DFT results

According to r2SCAN+rVV10 shifted to the HSE06 gap, C₁₂H₃₆AgBiI₁₂N₄ (No. 2) has a 589 nm refractive index along an indicatrix axis inclined at 34° to a of 2.13, a refractive index at 589 nm for light polarized at 37° to b of 2.21 and a 589 nm refractive index for polarization 48° off the c-axis of 2.25. According to HSE03, RbCdP (P-6m2) has a calculated bandgap of 0.69 eV. At the HSE06 hybrid DFT level, Ni₄InSn₇ (No. 215) (remark: doubtful) shows a density of electronic states g(E) within roughly 0.4 eV on either side of the Fermi level of 0.341 states/eV per atom and a ΔE_mix vs. Fm3̄m NiSn₂ and Fm3̄m NiIn₂ of -16.19 meV per atom. At the r2SCAN with HSE06 band edges level, Cd on Rb's site in Rb3PdH5 (P4/mbm) (site 4h at 0.18 0.68 0.5) shows a (+/-) CTL above the VBM of 2.48 eV and a (+/-) CTL below the CBM of 1.32 eV. At the r2SCAN with HSE06's shift level, amorphous Ge9Se80S11 (remark: a learned potential made the glass; this method failed a lab check: Tauc gap, between like materials) shows a calculated Tauc-plot optical bandgap of 1.643 eV. According to DFT-LDA, MgP₂ (No. 33) has a m_h* (harmonic average over directions) of 0.780 m₀. According to r2SCAN meta-GGA, NiAs-type NiBi (P63/mmc) has a temperature coefficient of resistivity at 300 K of 0.35 % per K, an electrical resistivity at 77 K of 1.9 μΩ·cm, a resistivity of a 8 nm nanowire along the most favorable of the three axes at 300 K of 21 μΩ·cm, a 300 K current-weighted mean free path of conduction electrons of 10 nm, a Drude relaxation time at 300 K of 12 fs and a Wiedemann–Franz electronic thermal conductivity at 300 K of 72 W/mK. At the r2SCAN meta-GGA level, CaZr₄Ir₅ (No. 123) shows an imaginary part of the interband dielectric function at 0.5 eV of 98, an imaginary part of the interband dielectric function at 0.75 eV of 50, an imaginary part of the interband dielectric function at 1 eV of 34, an imaginary part of the interband dielectric function at 1.25 eV of 22, an imaginary part of the interband dielectric function at 1.5 eV of 17 and an imaginary part of the interband dielectric function at 2 eV of 11. According to PET-MAD-S 1.6 (machine-learned potential), PdIn (No. 62) has a frequency of the lowest Γ-point optical mode (negative values denote imaginary frequencies) of 67.98 cm^-1. According to r2SCAN meta-GGA, Co4Ni7Rh (P-1) has a nearest-neighbour spacing d(Co–Co) of 2.42 angstrom, a NN Co–Ni separation of 2.42 angstrom, a nearest-neighbour spacing d(Ni–Ni) of 2.43 angstrom and a NN Ni–Rh separation of 2.50 angstrom. At the r2SCAN+rVV10 level, zirconium ditelluride (No. 12) shows a calculated bandgap of 0.00 eV. At the r2SCAN with HSE06 band edges level, a vacant iron site in marcasite-type iron diselenide (remark: further charges may be stable) shows a (+/0) CTL above the VBM of 0.41 eV, a (+/0) CTL below the CBM of 1.18 eV, a (0/-) CTL above the VBM of 0.74 eV, a (0/-) CTL below the CBM of 0.85 eV, a (-/2-) CTL above the VBM of 0.86 eV and a (-/2-) CTL below the CBM of 0.73 eV.